Computed values

Crystal & Space group & Theory & Remark & Result \\
\hline
In2GaAl3P6 & C222 & PET-MAD-S 1.6 (machine-learned potential) & - & volume of the unit cell (24 atoms) 529.9 Å³ \\
antiperovskite Ti3InC & Pm-3m & SevenNet-l3i5 (machine-learned potential) & - & volume of the unit cell 76.73 Å³; number of formula units Z 1 \\
tetragonal O$_{4}$Sn$_{3}$Zn & I4mm & optB88-vdW & - & unit-cell volume 294.8 Å³; number of atoms in the cell 16 \\
monoclinic As$_{4}$MnRu & P2/m & r2SCAN & doubtful & conventional cell volume (Z = 1) 102.3 Å³ \\
ScGa2CrO6 & R3 & B3PW91 & - & unit cell volume (hexagonal axes) 308.6 Å³; number of atoms in the cell 30 \\
triclinic O$_{5}$SbW & P$\bar{1}$ & r2SCAN+rVV10 & - & unit cell volume (14 atoms) 160.7 Å³; volume per atom 11.48 Å³ \\
TaNbCo & Fmmm & PBEsol & - & cell volume 361.7 Å³; number of atoms in the cell 24 \\
monoclinic Nb$_{4}$Ta$_{2}$W & C2/m & r2SCAN & - & volume of the conventional unit cell 247.3 Å³; number of atoms in the cell 14; volume per atom 17.66 Å³ \\